[SG4] B8 barium monoxide, uniaxial strain ε = -2.4% along [1-100]: lowest optical phonon frequency at Γ (imaginary shown as negative) = 81.30 cm-1, mean high-frequency relative permittivity = 4.703, direction-averaged n(0) = 2.169 [experimental value: unstrained BaO (Fm-3m): electronic permittivity 3.9 (square of refractive index); unstrained BaO (rock-salt, Fm-3m): refractive index 1.98 (at 589 nm)]
[GGA-PBEsol] titanium orthosilicate (TiSiO4) (#65): lowest optical phonon frequency at Γ (imaginary shown as negative) = 80.93 cm-1
[MACE-MPA-0 (machine-learned potential)] intermetallic NbRuAl (#63): lowest optical phonon frequency at Γ (imaginary shown as negative) = 84.94 cm-1
[PET-OMAD-S (machine-learned potential)] BeZn2S3 (Imm2): lowest optical phonon frequency at Γ (imaginary shown as negative) = 92.10 cm-1